CoPdP (space group P4/nmm) by r²SCAN → mean phonon frequency (Co) 249 cm-1, mean phonon frequency (Pd) 115 cm-1, mean phonon frequency (P) 332 cm-1
AuIn3O6 (space group P-1) by r²SCAN → mean phonon frequency (Au) 161 cm-1, mean phonon frequency (In) 166 cm-1, mean phonon frequency (O) 438 cm-1
rock-salt BaTe (space group Fm-3m) by r²SCAN+rVV10 → mean phonon frequency (Ba) 81 cm-1, mean phonon frequency (Te) 82 cm-1
CsY(SeO3)Cl2 (space group P21/c) by r²SCAN+rVV10 → mean phonon frequency (Cs) 54 cm-1, mean phonon frequency (Y) 181 cm-1, mean phonon frequency (Se) 256 cm-1, mean phonon frequency (Cl) 136 cm-1, mean phonon frequency (O) 431 cm-1